formula  space group  method  result
Tl2CdInCl5  Immm  r²SCAN+rVV10  unit cell volume (18 atoms) 547.4 Å³
HfMoN2  P-6m2  LDA  unit cell volume 41.93 Å³; number of formula units Z 1
La(SH)S  P2_1/m  r2SCAN  unit cell volume 179.3 Å³; number of atoms in the cell 8
ordered Sc0.5In0.25Al0.25N  R-3m  PET-OMat-S+D3(BJ) (machine-learned potential)  unit cell volume (hexagonal axes, 24 atoms) 260.3 Å³
Zn2GeSeS3  Cm  HSE06  unit cell volume 314.9 Å³; number of atoms in the cell 14
NaYF4  I41/amd  r2SCAN  unit cell volume 312.0 Å³; number of formula units Z 4
YLiAu4  R3m  PBEsol  unit cell volume (hexagonal axes) 319.1 Å³; number of formula units Z 3
Cd3Hg2Te5  I-4m2  PBEsol  unit cell volume 691.1 Å³; number of formula units Z 2; volume per atom 34.55 Å³
Zn3Ga2  R-3m  MACE-MPA-0 (machine-learned potential)  unit cell volume (hexagonal axes) 263.5 Å³; number of atoms in the cell 15
MgRh2IrB  P4/mmm  r2SCAN  unit cell volume 67.70 Å³; number of formula units Z 1; volume per atom 13.54 Å³
LaIrZn2  R3m  r2SCAN  unit cell volume (hexagonal axes) 249.4 Å³; number of formula units Z 3; volume per atom 20.78 Å³
In6AlGaN8  Cm  r2SCAN  unit cell volume 458.4 Å³; number of formula units Z 2
Mg2SnSiAs4  I-42m  r2SCAN  unit cell volume 404.8 Å³; number of formula units Z 2
TiTaC  P3m1  r2SCAN  unit cell volume (Z = 1) 40.23 Å³; volume per atom 13.41 Å³
Tl2WCl6  Fm-3m  PET-OMat-S (machine-learned potential)  unit cell volume 1033 Å³; number of formula units Z 4
CuGeIrS4  Imma  r2SCAN  unit cell volume (28 atoms) 486.9 Å³